{"compound": "monoclinic wolframite scandium niobate", "system": "gap: HSE06, wavelength: 193, period: 100, width: 30, height: 150", "method": "an index that was given by hand", "remark": "with an index that was given by hand", "wire-grid polarizer extinction ratio at 193 nm [dB]": 30.9, "TM transmittance of the wire-grid polarizer at 193 nm [%]": 21, "film refractive index at 193 nm": 2.68, "film extinction coefficient at 193 nm": 0.84}
{"compound": "barium hafnium sulfide (BaHfS3)", "space_group": "R-3, No. 148", "method": "Meep, on r2SCAN with the gap of HSE06", "wire-grid polarizer extinction ratio at 193 nm [dB]": 36.9, "TM transmittance of the wire-grid polarizer at 193 nm [%]": 23}
{"compound": "CaVO2", "space_group": "I4_1/amd, No. 141", "method": "Meep, on r2SCAN with the gap of HSE06", "wire-grid polarizer extinction ratio at 193 nm [dB]": 9.0, "TM transmittance of the wire-grid polarizer at 193 nm [%]": 58}
{"compound": "Ca3CdTe2Br4", "space_group": "R3m", "method": "Meep, on r2SCAN with the gap of HSE06", "wire-grid polarizer extinction ratio at 193 nm [dB]": 28.1, "TM transmittance of the wire-grid polarizer at 193 nm [%]": 28}
{"compound": "Li3Mg2Sn3", "space_group": "C2/m, No. 12", "method": "Meep, on r2SCAN+rVV10", "wire-grid polarizer extinction ratio at 193 nm [dB]": 2.8, "TM transmittance of the wire-grid polarizer at 193 nm [%]": 27}